r²SCAN predicts that IrBeGe (space group Pnma, orthorhombic) has a cell volume (Z = 4) of 154.4 Å³.
r²SCAN predicts that Li$_{23}$CuHf$_{12}$O$_{36}$ (space group C2, monoclinic) has a unit-cell volume (144 atoms) of 1439 Å³.
r²SCAN gives MnTiNbSe$_4$ (space group P1, triclinic) a volume of the conventional unit cell (14 atoms) of 288.4 Å³ and a volume per atom of 20.60 Å³.
r²SCAN predicts that Zr$_2$Rh$_5$PtB (space group I4mm, tetragonal) has a cell volume V of 260.6 Å³ and a number of atoms in the cell of 18.
PBEsol gives ScInO$_3$ (space group R3c, rhombohedral) a volume of the unit cell (hexagonal axes, 30 atoms) of 363.1 Å³.
OFR2 predicts that NiCo$_2$Si$_2$ (space group P3m1, trigonal) has a unit cell volume (5 atoms) of 57.58 Å³.
PBEsol gives FePt2Ni (space group P2/m) a unit cell volume (Z = 1) of 53.13 Å³.
PBEsol predicts that Hf$_3$NbMn$_4$ (space group Pmmm, orthorhombic) has a volume of the conventional unit cell of 118.0 Å³ and a number of atoms in the cell of 8.
PBEsol0 predicts that Cd3Zn2S4Te (space group Imm2) has a volume of the conventional unit cell of 474.3 Å³ and a number of atoms in the cell of 20.
r2SCAN+rVV10 gives Tl$_2$S (space group P-3m1, trigonal) a unit-cell volume (Z = 1) of 90.00 Å³ and a volume per atom of 30.00 Å³.
r²SCAN gives Nb$_2$Co$_2$Cu (space group P4/mbm, tetragonal) a volume of the unit cell (10 atoms) of 138.4 Å³ and a volume per atom of 13.84 Å³.
PBEsol gives Fr$_2$PdH$_6$ (space group Fm-3m, cubic) a volume of the unit cell (Z = 4) of 735.4 Å³.
PET-OMat-S (machine-learned potential) predicts that Rb$_2$ZrCl$_2$I$_4$ (space group C2/m, monoclinic) has a unit cell volume (Z = 2) of 745.8 Å³.
r²SCAN predicts that TiVZn$_6$ (space group P-6m2, hexagonal) has a cell volume V (Z = 1) of 114.0 Å³ and a volume per atom of 14.25 Å³.
vdW-DF3-opt2 predicts that Pd$_2$Pt$_3$Te (space group C2/m, monoclinic) has a unit-cell volume (Z = 2) of 197.8 Å³.
r2SCAN+rVV10 gives Rb$_{11}$O$_5$Br (space group C2/m, monoclinic) a volume of the conventional unit cell of 945.5 Å³ and a number of atoms in the cell of 34.